Calculated properties

ordered Cd0.5Zn0.5GeP2 (I-4) / DFT-r2SCAN / highest electromechanical coupling k² in the thickness-shear mode 0.0 % / maximum effective transverse piezoelectric coefficient e31,f 0.09 C/m² / highest figure of merit for piezoelectric energy harvesting 0.1 GPa
chi-Mo5Re24 / DFT-r2SCAN / PDOS(EF) of molybdenum 4d orbitals per eV per atom of Mo 1.13 / PDOS(EF) of rhenium 5d orbitals per eV per atom of Re 0.84
RhPSe (P213) / HSE06+SOC / 900 K thermoelectric power (TEP) without doping 604 uV/K
amorphous zirconium-aluminum-oxygen (18.2 at.% Zr, 18.2 at.% Al and 63.6 at.% O), holes trapped by the film itself, mean value for the sites sampled / DFT-r2SCAN (remark: the same calculation in HSE06 failed its lab check; a learned potential made the glass) / trap level Et − Ev (+2/+1) 0.36 eV / trap level Et − Ev (+1/0) 0.19 eV / trap level Et − Ev (+2/0) 0.28 eV